DFT results

formula; symmetry; method; enthalpy of formation [eV atom⁻¹]
Zn2Ge2P3As; C2, #5; r²SCAN+SOC; -0.3
BaGdGe2; Cmcm, #63; r2SCAN meta-GGA; -0.8